First-principles data

Task: estimate the SevenNet-0 (machine-learned potential) result for MoReS2Te2 (Imm2).
Answer: average volume per atom 23.0 Å³/atom

Task: estimate the DFT (r2SCAN) result for ScZr4Ti (C2/c).
Answer: average volume per atom 22.6 Å³/atom